Computed values

r2SCAN meta-GGA predicts that tetragonal ZnTcRe in I4mm has a unit cell volume (Z = 2) of 84.72 Å³.
rev-vdW-DF2 predicts that PbAs2CSe5 in P3m1 has a unit cell volume (9 atoms) of 197.5 Å³ and a volume per atom of 21.94 Å³.
PET-MAD-S 1.6 (machine-learned potential) gives orthorhombic V2O5 in Cmmm a unit cell volume (Z = 2) of 158.4 Å³.
r2SCAN meta-GGA predicts that t-Bi2Pt has a unit cell volume of 241.1 Å³ and a number of formula units Z of 3.
r2SCAN meta-GGA predicts that Hf6Ge in P63/m has a unit cell volume of 293.2 Å³ and a number of atoms in the cell of 14.
r2SCAN meta-GGA predicts that rhombohedral In2Te in R-3m has a unit cell volume (hexagonal axes, Z = 6) of 562.4 Å³.
r2SCAN+rVV10 predicts that Ba3Tb8C4Cl14 in P-3 has a unit cell volume (29 atoms) of 767.3 Å³.
r2SCAN meta-GGA predicts that monoclinic ThCdNa2S4 in P2/m has a unit cell volume (8 atoms) of 185.4 Å³.